First-principles data

crystal & space group & system & theory & result \\
\hline
SrCuCrS3 & Cmcm & at 300 K & DFT (r2SCAN) & lattice thermal conductivity (κl) along [100] 5.8 W m-1 K-1; κL along b 2.8 W m-1 K-1; c-axis lattice thermal conductivity 2.7 W m-1 K-1 \\
C10H14F3NO3S & P21 & - & r²SCAN+rVV10 & volume 9.5 Å³ per atom \\